Q: What does HSE06 give for the (10-1) face of Cs(C<sub>2</sub>HO<sub>4</sub>)(C<sub>2</sub>H<sub>2</sub>O<sub>4</sub>)·2H<sub>2</sub>O (P-1, No. 2) (terminated by a half layer of H over O, a half layer of H and Cs, from the bulk band edges)?
A: The surface ionization energy is 6.59 eV.

Task: estimate the r2SCAN result for the (001) surface of BaCaV2O7 (Pnma) (ending in O over O and O, from the bulk band edges).
Answer: surface ionization energy 7.74 eV